Computed values

r2SCAN meta-GGA predicts that PrScSi (space group I4/mmm) has a heat of formation of -0.70 eV per atom. HSE06 + SOC predicts that hole carriers in Sr$_3$As$_2$ (space group Pnma) has a maximum S²σ/τ at 300 K for abs(S) ≥ 100 μV/K of 4.4 ×10¹⁰ W/(m K² s). r2SCAN meta-GGA predicts that Ta5GaSn2 (space group I4/mcm) has an optical dielectric constant (real part, 633 nm) of 3.9 and a dielectric loss factor ε″ at 633 nm wavelength of 22. r2SCAN meta-GGA predicts that Ce$_3$MnGaS$_7$ (space group P6$_3$) has a minimum gallium–sulfur bond distance d$_{min}$ of 2.24 Å, a minimum manganese–sulfur bond distance d$_{min}$ of 2.55 Å and a minimum cerium–sulfur bond distance d$_{min}$ of 2.85 Å.